Calculated properties

compound  symmetry  method  density [g/cm³]  energy above competing phases [meV/atom]  states at Fermi level [per eV per atom]
Zr4Pd4Sn3Sb  #215  r2SCAN  8.16  12  0.28